Calculated properties

compound  space group  functional  lowest zone-centre optic mode frequency (negative when imaginary) [cm-1]
Zr2SSeTe2  P3m1, #156  rVV10  15.77